Calculated properties

orthorhombic perovskite BaHfS₃ was studied in r2SCAN, where its magnitude of the Hf quadrupole coupling constant equals 97.3 MHz and its maximum hafnium nuclear quadrupole resonance (NQR) frequency equals 20.3 MHz.